DFT-r2SCAN gives Ni12ZnSn3 (P4/mmm) a net magnetization of 0.14 μB per atom.
r2SCAN+rVV10 gives rhombohedral CrCe3Rb3Se8 (R-3m, No. 166) a net magnetization of 0.33 μB per atom.
DFT-r2SCAN predicts that triclinic Zn12Li14N13 (P1, No. 1) has a net magnetization of 0.00 μB per atom.
r2SCAN+U gives orthorhombic VSc2O5 (Pna21, No. 33) a net magnetization of 0.12 μB per atom.
DFT-r2SCAN gives Ta2MoOs (F-43m) a net magnetization of 0.00 μB per atom.
In the lab, Fe23Y6 (Fm-3m) shows a saturation moment per atom of 1.49 μB (Th6Mn23 type, bulk magnetization). DFT-r2SCAN gives Th6Mn23-type Fe23Y6 (Fm-3m, No. 225) a net magnetization of 1.88 μB per atom.
DFT-r2SCAN gives tetragonal Rh4NiMg5 (P4/mmm, No. 123) a net magnetization of 0.00 μB per atom.
DFT-PBEsol predicts that Y6Co4NiPd (I4/mmm) has a net magnetization of 0.16 μB per atom.
DFT (LDA) gives orthorhombic AgTi (Pmma, No. 51) ((010) plane strained biaxially by +1.2%) a net magnetization of 0.10 μB per atom.
DFT-r2SCAN predicts that trigonal Li2S (P-3m1, No. 164) has a net magnetization of 0.00 μB per atom.
PBEsol+SOC predicts that tetragonal RuU2C2 (I4/mmm, No. 139) has a net magnetization of 0.03 μB per atom.
r2SCAN+U gives monoclinic Fe2AcYO6 (Cm, No. 8) a net magnetization of 0.00 μB per atom.
WC gives tetragonal CrCuBaAs2(100) surface (I-4m2, No. 119) (8.1 Å thick film) a net magnetization of 0.60 μB per atom.
DFT-r2SCAN predicts that hexagonal Sn2Rh3Ge (P-62m, No. 189) has a net magnetization of 0.00 μB per atom.
DFT-r2SCAN gives trigonal InMnMoC (P-3m1, No. 164) a net magnetization of 0.60 μB per atom.
DFT-r2SCAN gives monoclinic PuLaK2O4 (P2/m, No. 10) a net magnetization of 0.00 μB per atom.
DFT-r2SCAN predicts that CuSbTeO6 (P-31c) has a net magnetization of 0.01 μB per atom.
r2SCAN+U gives CaFeO2 (P-421m) a net magnetization of 0.00 μB per atom.
HISS predicts that orthorhombic NiPd2Fe8Mn (Pmm2, No. 25) (under uniaxial strain of +2.4% in the [001] direction) has a net magnetization of 2.46 μB per atom.
DFT-r2SCAN predicts that Ta14HgGa3SnC10 (P3m1) has a net magnetization of 0.00 μB per atom.
DFT-r2SCAN predicts that CrCo5Al4 (P4/mmm) has a net magnetization of 0.37 μB per atom.
DFT-r2SCAN gives rhombohedral HfSrP2 (R-3m, No. 166) a net magnetization of 0.00 μB per atom.
DFT-PBEsol gives rhombohedral GaCr2N (R3m, No. 160) a net magnetization of 0.15 μB per atom.
LAK predicts that Tl-2212 (Cu2CaBa2Tl2O8) (remark: in its own antiferromagnetic order) has a net magnetization of 0.00 μB per atom.
DFT-r2SCAN predicts that orthorhombic InY3 (Immm, No. 71) has a net magnetization of 0.00 μB per atom.
DFT-r2SCAN predicts that monoclinic PbSrO2 (P21/m, No. 11) has a net magnetization of 0.00 μB per atom.
DFT-PBEsol gives rhombohedral Cu5Ge (R32, No. 155) a net magnetization of 0.00 μB per atom.
r2SCAN+U gives Li3VSiO4(CO3) (P21/m) a net magnetization of 0.00 μB per atom.
r2SCAN+rVV10 gives Sr2MnAuTe2F3 (R-3m) a net magnetization of 0.00 μB per atom.
DFT-r2SCAN predicts that orthorhombic Mn4Ce3Ge4 (Immm, No. 71) (remark: the magnetic order is undecided) has a net magnetization of 0.00 μB per atom.
PBEsol+SOC predicts that tetragonal PtFe2Mn(100) surface (I4/mmm, No. 139) (3.6 Å thick film) (remark: not the ground state) has a net magnetization of 2.48 μB per atom.
DFT-r2SCAN gives hexagonal ZnNi3Ta2 (P63/mmc, No. 194) (remark: the magnetic order is undecided) a net magnetization of 0.29 μB per atom.